First-principles data

crystal	symmetry	method	result
Ni1 Pt5	Cmmm	r²SCAN	cell volume 176.5 Å³; number of atoms in the cell 12
Al1 O4 W1	C2/m	HSE06	unit cell volume (Z = 4) 236.2 Å³